First-principles data

When holes in BaP3 (P21/c) is calculated with r²SCAN + spin-orbit coupling, the thermopower S with 1e+18 carriers/cm³ at 300 K is 636 μV K⁻¹, the thermopower S with 1e+19 carriers/cm³ at 300 K is 440 μV K⁻¹, the thermopower S with 1e+20 carriers/cm³ at 300 K is 253 μV K⁻¹ and the thermopower S with 1e+21 carriers/cm³ at 300 K is 96 μV K⁻¹.
When tetragonal La4Al3O10 (I4/mmm) is calculated with r²SCAN, the stiffness coefficient c11 is 320 GPa, the stiffness coefficient c12 is 132 GPa, the stiffness coefficient c13 is 132 GPa, the stiffness coefficient c33 is 323 GPa, the stiffness coefficient c44 is 117 GPa and the stiffness coefficient c66 is 151 GPa.
When orthorhombic gallium phosphate (C2221) is calculated with r²SCAN, the net magnetization is 0.00 μB/atom.
When tetragonal MgNiSn4 (I4/mcm) is calculated with r²SCAN, the spectral extent of optical hyperbolicity is 0.00 eV and the avg. Im ε_inter for λ from 800 to 2500 nm is 56.
When cubic ordered Cd0.75Zn0.25S (P-43m) is calculated with r²SCAN+rVV10, the incompressibility is 67 GPa.
When tetragonal HfZr2S (P42/n) is calculated with r²SCAN, the net magnetization is 0.00 μB/atom.
We ran r²SCAN on tetragonal MgHf2Pd2 (P4/mbm) and found that its imaginary part of the interband dielectric function at 0.5 eV is 85, its imaginary part of the interband dielectric function at 0.75 eV is 59, its imaginary part of the interband dielectric function at 1 eV is 37, its imaginary part of the interband dielectric function at 1.25 eV is 28, its imaginary part of the interband dielectric function at 1.5 eV is 22 and its imaginary part of the interband dielectric function at 2 eV is 18.
When triclinic Sc7Ti2TaN10 (P-1) is calculated with r²SCAN, the net magnetization is 0.00 μB/atom.
We ran r²SCAN on tetragonal Sr3Zn (P4/mmm) and found that its phonon contribution to the basal-plane electrical resistivity at 300 K is 28.73 micro-ohm cm, its 300 K lattice-scattering resistivity along c is 19.37 micro-ohm cm, its electron-phonon coupling parameter is 0.242 and its electronic mean free path ℓ at 300 K is 11.21 nm.
We ran HSE on O on N's site in Si2ON2 (Cmc21) (remark: further charges may be stable) and found that its (−/+) CTL above the VBM is 4.56 eV and its (−/+) CTL below the CBM is 2.03 eV.
When a-Zr0.54Y0.46O1.64N0.09 is calculated with r²SCAN+rVV10 (remark: a learned potential made the glass), the high-frequency relative permittivity (ε_∞) is 4.39 and the ε_static is 20.9.
When a Si_Al center in monoclinic CuAlTeS (Cc) is calculated with r²SCAN with HSE06 band edges, the (0/+) CTL above the VBM is 1.56 eV, the (0/+) CTL below the CBM is 0.92 eV, the (−/0) CTL above the VBM is 1.57 eV and the (−/0) CTL below the CBM is 0.91 eV.
We ran HSE on scheelite-type lanthanum arsenate and found that its mean atomic volume is 13.3 Å³/atom.
When LaOBr(001) (matlockite type) covered by Ti(0001) is calculated with r²SCAN+rVV10, the interface spacing is 2.19 Å.
When triclinic C28H34N4O4 (P-1) is calculated with r²SCAN+rVV10, the formation energy per atom is -0.14 eV/atom.
We ran r²SCAN on Y3GaSi3 (Imm2) and found that its average volume of yttrium atoms by Bader partitioning is 16.7 Å^3, its average volume of gallium atoms by Bader partitioning is 21.1 Å^3 and its average volume of silicon atoms by Bader partitioning is 25.2 Å^3.